Ag3Pt2Cu3 [C2/m, no. 12] by BEEF-vdW => unit cell volume 250.6 Å³, number of atoms in the cell 16